{"formula": "GaTa3N6", "sg": "P4/nmm, no. 129", "xc": "r2SCAN", "net magnetic moment [μB per formula unit]": 0.00}
{"formula": "BaPdSc2O6", "sg": "P312, no. 149", "xc": "r2SCAN", "net magnetic moment [μB per formula unit]": 0.00}
{"formula": "La3Cu3Sn2Se2", "sg": "I213", "xc": "r2SCAN", "net moment per formula unit [μB]": 0.00}
{"formula": "VW3S3Se5", "sg": "P3m1", "xc": "TASK", "remark": "another spin order may be lower", "magnetic moment [μB per formula unit]": 1.00}
{"formula": "MnPd7", "sg": "R-3m, no. 166", "xc": "r2SCAN", "remark": "another spin order may be lower", "total spin moment [μB per formula unit]": 1.03}
{"formula": "GeAsSe", "sg": "Pnna, no. 52", "xc": "r2SCAN", "net moment [μB/formula unit]": 0.00}
{"formula": "La3CoAlS7", "sg": "P63, no. 173", "xc": "r2SCAN", "net moment per formula unit [μB]": 0.00}
{"formula": "LiGaS2", "sg": "Pca21", "xc": "r2SCANh", "magnetic moment [μB/formula unit]": 0.00}
{"formula": "Cs2KCrBrCl5", "sg": "I4mm", "xc": "BLYP", "remark": "another spin order may be lower", "magnetic moment [μB/formula unit]": 3.0}
{"formula": "Ag8Cd16AuAl7O32", "sg": "C2, no. 5", "xc": "r2SCAN", "magnetic moment per formula unit [μB]": 0.00}
{"formula": "CsCuSeS3", "sg": "P213, no. 198", "xc": "r2SCAN+rVV10", "net magnetic moment [μB per formula unit]": 0.00}
{"formula": "InAsS4", "sg": "I-4, no. 82", "xc": "HSEsol", "total magnetic moment per formula unit [Bohr magnetons]": 0.00}